At the r2SCAN+SOC level, SnSi3Ge4 [P3m1] shows a volume of 23.1 Å^3/atom.
According to r2SCAN meta-GGA, MgAuSb [F-43m, no. 216] (remark: metallic, and in good metals electrons carry most of the heat) has a Wiedemann–Franz electronic thermal conductivity at 300 K of 26 W m⁻¹ K⁻¹, a bulk modulus divided by modulus of rigidity of 2.80, a longitudinal wave velocity of 3.74 km s⁻¹, a speed of sound (transverse waves) of 1.84 km s⁻¹, a vm of 2.07 km s⁻¹, a Debye temp. of 217 K and a glass limit of κ_lat of 0.52 W m⁻¹ K⁻¹.
According to HSE06 + SOC, holes in 9R perovskite barium metasilicate has a maximum power factor divided by relaxation time at 300 K of 5.1 ×10¹⁰ W/(m K² s), a maximum power factor divided by relaxation time at 600 K of 12 ×10¹⁰ W/(m K² s) and a maximum power factor divided by relaxation time at 900 K of 17 ×10¹⁰ W/(m K² s).
At the HSE06 hybrid DFT level, Pt3Bi4Te2 [P31m] shows a calculated bandgap energy of 0.00 eV.